First-principles data

1. TiSBr (space group Pmmn): r2SCAN+rVV10 (remark: the magnetic order is undecided) absolute spin polarisation at the Fermi level 0.0 %
2. Mn2EuGe2 (space group I4/mmm): r²SCAN absolute spin polarisation at the Fermi level 32 %